crystal  symmetry  method  result
tetragonal Br3Cs2K5O2  I4/mmm  r²SCAN+rVV10  per-atom electron population of the occupied Br(4p) states 5.7; VBM-referenced center of mass of the occupied Br 4p partial DOS -3.83 eV
Fr2RbAsI6  Fm-3m  r²SCAN+rVV10  per-atom electron population of the occupied Rb(4p) states 6.0; VBM-referenced center of mass of the occupied Rb 4p partial DOS -9.98 eV; per-atom electron population of the occupied As(4s) states 2.0; VBM-referenced center of mass of the occupied As 4s partial DOS -9.74 eV; per-atom electron population of the occupied As(4p) states 2.6; per-atom electron population of the occupied I(5p) states 5.5
orthorhombic CrFr2S4V  Fddd  r²SCAN+rVV10  per-atom electron population of the occupied Cr(3d) states 4.9; VBM-referenced center of mass of the occupied Cr 3d partial DOS -2.22 eV; per-atom electron population of the occupied V(3d) states 3.7; VBM-referenced center of mass of the occupied V 3d partial DOS -2.67 eV; per-atom electron population of the occupied S(3p) states 4.8; VBM-referenced center of mass of the occupied S 3p partial DOS -3.31 eV
C5H5N5O2  P-1  r²SCAN+rVV10  per-atom electron population of the occupied C(2p) states 2.6; VBM-referenced center of mass of the occupied C 2p partial DOS -5.93 eV; per-atom electron population of the occupied H(1s) states 0.6; VBM-referenced center of mass of the occupied H 1s partial DOS -6.40 eV; per-atom electron population of the occupied O(2p) states 4.4; VBM-referenced center of mass of the occupied O 2p partial DOS -3.82 eV
orthorhombic B4CrPr  Pbam  r2SCAN meta-GGA  per-atom electron population of the occupied Pr(5d) states 2.1; occupied Pr 5d band center relative to the Fermi level -3.69 eV; per-atom electron population of the occupied Cr(3d) states 4.9; occupied Cr 3d band center relative to the Fermi level -2.46 eV; per-atom electron population of the occupied B(2p) states 2.4; occupied B 2p band center relative to the Fermi level -3.93 eV
monoclinic Am4Cu3Ni  Pm  r2SCAN meta-GGA  per-atom electron population of the occupied Am(6d) states 2.0; occupied Am 6d band center relative to the Fermi level -2.19 eV; per-atom electron population of the occupied Am(5f) states 6.7; occupied Am 5f band center relative to the Fermi level -0.64 eV; per-atom electron population of the occupied Ni(3d) states 8.9; occupied Ni 3d band center relative to the Fermi level -1.71 eV
monoclinic CTe2Y6  P2_1/c  r²SCAN+rVV10  per-atom electron population of the occupied Y(4d) states 2.1; per-atom electron population of the occupied C(2p) states 3.3; occupied C 2p band center relative to the Fermi level -2.40 eV; per-atom electron population of the occupied Te(5s) states 1.6; occupied Te 5s band center relative to the Fermi level -12.80 eV; per-atom electron population of the occupied Te(5p) states 4.3
monoclinic B4InLiO10Sr2  P2_1/c  r2SCAN meta-GGA  per-atom electron population of the occupied In(5s) states 0.5; VBM-referenced center of mass of the occupied In 5s partial DOS -5.75 eV; per-atom electron population of the occupied In(5p) states 0.8; VBM-referenced center of mass of the occupied In 5p partial DOS -4.20 eV; per-atom electron population of the occupied B(2p) states 1.1; VBM-referenced center of mass of the occupied B 2p partial DOS -4.47 eV
monoclinic Ag2GaLa8  C2/m  r2SCAN meta-GGA  per-atom electron population of the occupied Ga(4s) states 1.2; occupied Ga 4s band center relative to the Fermi level -5.95 eV; per-atom electron population of the occupied Ga(4p) states 2.1; occupied Ga 4p band center relative to the Fermi level -1.45 eV
tetragonal Ag2In2Sr  I4/mmm  r2SCAN meta-GGA  per-atom electron population of the occupied Ag(4d) states 9.8; occupied Ag 4d band center relative to the Fermi level -5.04 eV; per-atom electron population of the occupied In(5s) states 1.3; occupied In 5s band center relative to the Fermi level -5.38 eV; per-atom electron population of the occupied In(5p) states 2.4; occupied In 5p band center relative to the Fermi level -2.58 eV
monoclinic Ba2CuF14Mo2  C2/c  r²SCAN+U  per-atom electron population of the occupied Ba(5p) states 6.0; VBM-referenced center of mass of the occupied Ba 5p partial DOS -10.80 eV; per-atom electron population of the occupied Cu(3d) states 9.1; VBM-referenced center of mass of the occupied Cu 3d partial DOS -1.61 eV; per-atom electron population of the occupied Mo(4d) states 3.4; VBM-referenced center of mass of the occupied Mo 4d partial DOS -3.84 eV
rhombohedral In2Sr4Zn  R-3m  r2SCAN meta-GGA  per-atom electron population of the occupied Zn(3d) states 10; occupied Zn 3d band center relative to the Fermi level -7.09 eV; per-atom electron population of the occupied In(5s) states 1.7; occupied In 5s band center relative to the Fermi level -5.08 eV; per-atom electron population of the occupied In(5p) states 3.5; occupied In 5p band center relative to the Fermi level -0.84 eV